Simulation summary

PBEsol predicts that Rh2Ir2ZrY3 (No. 99) ((2+2) SL) has a cell volume per atom of 18.9 Å³ per atom.

r²SCAN predicts that NaBa2CaHf3TaO12 (P1) has a cell volume per atom of 13.6 Å³ per atom.